Calculations on Nd2MnIr4As3 (P-4m2) with r2SCAN (remark: another spin order may be lower) yield a magnetic moment of 10.43 μB per formula unit.

With r2SCAN, we obtain for Y7Cr8O24 (Cm, no. 8) a magnetic moment of 0.00 μB per formula unit.